DFT results

Zr3S4 (Cmmm) by r2SCAN → energy above the hull (EAH) 54 meV/atom, cohesive energy of the solid 5.94 eV per atom, electronic DOS g(EF) 0.48 per eV per atom, bare Sommerfeld coefficient 7.84 mJ/(mol K²), crystallographic density Dx 4.84 g cm⁻³
Li2Nb2OsIrGa2 (P-4m2) by r2SCAN → energy above the hull (EAH) 0.0 meV/atom, cohesive energy of the solid 5.12 eV per atom, electronic DOS g(EF) 0.56 per eV per atom, bare Sommerfeld coefficient 10.64 mJ/(mol K²), crystallographic density Dx 10.38 g cm⁻³, formation energy with SOC -0.496 eV per atom